Calculated properties

formula  space group  theory  remark  result
tetragonal Cd1 S4 Zn3  I-42m  r2SCAN  -  unit cell volume 334.2 Å³; number of atoms in the cell 16
LaSc2Ag  P4/mmm  r2SCAN  -  unit cell volume (Z = 1) 101.1 Å³
tetragonal Hf1 O6 Pb2 Ti1  P4mm  MACE-MPA-0+D3(BJ) (machine-learned potential)  -  unit cell volume (10 atoms) 136.1 Å³
tetragonal F2 O1 Pb2  P42/nmc  r2SCAN  -  unit cell volume 384.8 Å³; number of formula units Z 4
TaSn  I4/mmm  SevenNet-l3i5 (machine-learned potential)  doubtful: it relaxed to a cell whose proportions differ from the given one's by over 8%  unit cell volume (8 atoms) 184.0 Å³; volume per atom 23.01 Å³
Nb3V7O20  Cm  r2SCAN  -  unit cell volume 628.8 Å³; number of atoms in the cell 60
CsRbBr2F4  R-3m  HSE06  -  unit cell volume (hexagonal axes) 567.7 Å³; number of formula units Z 3; volume per atom 23.66 Å³
β-lutetium pyrosilicate  -  r2SCAN  -  unit cell volume 277.5 Å³; number of formula units Z 2; volume per atom 12.61 Å³
monoclinic Bi1 I3 Zn3  Pm  PET-OMAD-S (machine-learned potential)  -  unit cell volume 241.9 Å³; number of atoms in the cell 7
tetragonal Ag1 Cu1 Mg1 Se4 Si1  I-4  LDA  -  unit cell volume 362.0 Å³; number of atoms in the cell 16
cubic Co2 Ge1 Hf1  Fm-3m  r2SCAN  -  unit cell volume 215.7 Å³; number of atoms in the cell 16; volume per atom 13.48 Å³
cubic potassium chromium disulfide (KCrS2)  Fd-3m  PBE  -  unit cell volume (64 atoms) 1300 Å³
Sc5OsPd4  P4/mmm  SevenNet-l3i5 (machine-learned potential)  -  unit cell volume (Z = 1) 179.0 Å³; volume per atom 17.90 Å³
orthorhombic Pd1 S1 Se1  P212121  PBEsol  -  unit cell volume (12 atoms) 238.2 Å³; volume per atom 19.85 Å³
monoclinic Li1 Nb2 O5  Cc  r2SCAN  -  unit cell volume (32 atoms) 369.9 Å³
tetragonal Mg3 S4 Sr1  P4/mmm  PET-OMAD-S (machine-learned potential)  -  unit cell volume (8 atoms) 160.9 Å³
orthorhombic Cd1 La1 Ni4  Cmmm  r2SCAN  -  unit cell volume 188.0 Å³; number of atoms in the cell 12
WPtSe4  P3m1  rVV10  -  unit cell volume 135.3 Å³; number of formula units Z 1
monoclinic Ba1 Co2 N3 Nb1  P21/c  r2SCAN  -  unit cell volume 414.7 Å³; number of formula units Z 4
monoclinic Au1 Cu1 O2  P21/m  r²SCAN+D3(BJ)  -  unit cell volume (16 atoms) 204.7 Å³
calcium ferrite-type magnesium aluminum oxide  Pnma  r2SCAN  -  unit cell volume 239.4 Å³; number of formula units Z 4
La5CS4  I4/m  PBEsol  -  unit cell volume 476.1 Å³; number of atoms in the cell 20
orthorhombic Ag3 Au2 La4 Zn3  Fmm2  PBEsol  -  unit cell volume 1086 Å³; number of formula units Z 4
CaAl2Si2-type BaCd2As2  -  PW91  -  unit cell volume (Z = 1) 141.0 Å³; volume per atom 28.20 Å³
tetragonal B2 Mo2 Ti1  P4/mbm  r2SCAN  -  unit cell volume (Z = 2) 112.4 Å³
B20 NiSi  P213  PBE  -  unit cell volume (8 atoms) 92.27 Å³; volume per atom 11.53 Å³
tetragonal C1 Mn1 Si1 Th1  P4/nmm  r2SCAN  -  unit cell volume (8 atoms) 132.0 Å³
orthorhombic In1 Ti4  Immm  HSE12  -  unit cell volume (Z = 2) 179.9 Å³
orthorhombic copper aluminium diselenide (CuAlSe2)  Fdd2  PBEsol  -  unit cell volume 682.8 Å³; number of atoms in the cell 32
tetragonal Fe1 Ga2 Ir3  P4/mmm  r2SCAN  -  unit cell volume 82.32 Å³; number of formula units Z 1
hexagonal niobium monotelluride (NbTe)  P-6m2  MS2  -  unit cell volume (Z = 1) 41.95 Å³
monoclinic Bi3 Ge4 In1 Te10  Pm  r2SCAN  -  unit cell volume 597.3 Å³; number of formula units Z 1